Simulation summary

r2SCAN+rVV10 with HSE06 band edges gives the cubic GaSb (110)/cubic Th3P4 (110) interface a VBM of GaSb relative to Th3P4 of 0.73 eV and a CBM of GaSb relative to Th3P4 of 0.80 eV.
MACE-MPA-0 (machine-learned potential) predicts that tetragonal InCu6V (P4/mmm, No. 123) (remark: not the ground state) has a compression modulus of 114 GPa.
DFT (r2SCAN) gives cubic aluminum nitride (F-43m, No. 216) a real part of the refractive index of 2.063. Experimentally, AlN (P63mc) has a refractive index of 2.15 (at 413.3 nm).
PET-MAD-S 1.6 (machine-learned potential) predicts that monoclinic K3Br2ClF6 (C2/m, No. 12) has a cell volume per atom of 22.6 A^3/atom.
r2SCAN+rVV10 with HSE06 band edges gives Ti(0001) on CaF2(110) (fluorite structure) a φ_Bn of 2.74 eV.
r2SCAN+rVV10 gives cubic CuS2 (100)/rhombohedral LiPb (10-11) a work of separation (WoS) of 1.43 J/m2, a shortest interatomic distance across the interface of 2.37 Å and a contact potential of 2.34 eV.
DFT (r2SCAN) predicts that a zinc substitutional on manganese in tetragonal MnCrV2 (P4/mmm, No. 123) (1-in-8 replacement) has an electronic density of states near the Fermi level (within about 0.4 eV) of 0.683 states/eV per atom.
DFT (r2SCAN) gives La5Pd2Bi (I4/mcm) a N_5d(E_F) of La in states/(eV·La atom) of 1.05, a N_4f(E_F) of La in states/(eV·La atom) of 0.12, a N_4d(E_F) of Pd in states/(eV·Pd atom) of 0.14, a N_6s(E_F) of Bi in states/(eV·Bi atom) of 0.033 and a N_6p(E_F) of Bi in states/(eV·Bi atom) of 0.17.
optB88-vdW predicts that cubic AuNi4Ti (F-43m, No. 216) (pressurized to 5 GPa) has a calculated E_g of 0.00 eV.
DFT (r2SCAN) gives amorphous SiO2/largely crystalline HfO2 with a mixed oxide layer of 50% Be and 50% Ho at 10.9×10¹⁴ cations/cm² (remark: a learned potential made the glass; this method failed its lab check) a threshold voltage shift of -0.375 V, a thickness increase of 2.695 Å and an E_form per cation w.r.t. crystalline oxide of 0.205 eV.
DFT (r2SCAN) gives GdBiO4 (P21/c) an effective hole mass parallel to b of 2.7 m₀, a hole effective mass m_h* at 17° to the [101] axis of 6.7 m₀ and a hole effective mass m_h* at 17° to the [10−1] axis of 30 m₀.
DFT (r2SCAN) gives tetragonal AuCu2Y4Sb8 (I-42m, No. 121) an Im ε_inter at ħω = 0.5 eV of 29, an Im ε_inter at ħω = 0.75 eV of 25, an Im ε_inter at ħω = 1 eV of 21, an Im ε_inter at ħω = 1.25 eV of 15, an Im ε_inter at ħω = 1.5 eV of 13 and an Im ε_inter at ħω = 2 eV of 15.
DFT (r2SCAN) predicts that orthorhombic In2Y5Si2 (Cmce, No. 64) has a shortest Si–Si distance of 2.62 Å, a first-neighbor distance r(Y–Si) of 2.93 Å and a first-neighbor distance r(Y–In) of 3.13 Å.
DD-RSH-CAM gives an interstitial hydrogen atom in tetragonal InAsS4 (I-4, No. 82) a (+/-) charge transition level above the VBM of 2.16 eV and a (+/-) charge transition level below the CBM of 1.41 eV.
DFT (r2SCAN) gives tetragonal BaMnCm2S5 (I4/mcm, No. 140) a mean Bader effective charge Q_B of Ba of 1.52 e, a mean Bader effective charge Q_B of Mn of 1.16 e, a mean net Bader charge per curium atom of 1.85 e and a mean Bader effective charge Q_B of S of -1.28 e.
r2SCAN with HSE06's shift gives amorphous Si86Ti14 oxide (remark: a learned potential made the glass) a calculated optical band gap (Tauc) of 5.187 eV and an index of refraction (n) for 633 nm light of 1.547.
DFT (r2SCAN) predicts that orthorhombic AuAgCa (Imm2, No. 44) has a DOS at the Fermi level (SOC included) of 0.32 per eV per atom.
DFT (r2SCAN) gives InLiSi2O6 clinopyroxene a K/G of 1.82, a longitudinal sound velocity of 6.97 km/s, a shear sound velocity of 3.92 km/s, a v_m of 4.36 km/s, a Debye temp. of 580 K and a minimum lattice contribution to the thermal conductivity of 1.6 W/mK.
r2SCAN+rVV10 predicts that triclinic C14H14Sn (P-1, No. 2) has a ⟨V_Bader⟩(Sn) of 17.9 Å^3, a ⟨V_Bader⟩(C) of 11.0 Å^3 and a ⟨V_Bader⟩(H) of 6.8 Å^3.
DFT (r2SCAN) gives Cs2Tl2PtO6 (C2/m) a K/G of 2.61, a longitudinal sound velocity of 3.70 km/s, a shear sound velocity of 1.86 km/s, a v_m of 2.09 km/s, a Debye temp. of 236 K and a minimum lattice contribution to the thermal conductivity of 0.59 W/mK.
DFT (r2SCAN) predicts that cubic Ir6Bi4O19 (I23, No. 197) has a magnetization M of 0.06 μB per atom.
DFT (r2SCAN) gives orthorhombic Mn2LaSiN (Cmcm, No. 63) (remark: may be too low, without LO-TO splitting) a highest phonon frequency ω_max of 644 1/cm.
DFT (r2SCAN) predicts that orthorhombic Al10Fe2Tb (Cmcm, No. 63) has an iron electric field gradient (V_zz) of 0.90 ×10²¹ V/m² and a (V_xx − V_yy)/V_zz at the Fe site of 0.47.
r2SCAN+U predicts that monoclinic Ti2CrBa3O9 (C2/m, No. 12) has a bandgap pressure coefficient α_P of -4.2 meV/GPa, a calculated volume deformation potential of the band gap a_V of 0.73 eV, a calculated volume deformation potential of the minimum direct band gap of 0.73 eV, a normalized volume derivative of the magnetic moment, (V/M)(dM/dV) of 0.63 and a bulk modulus of elasticity of 174 GPa.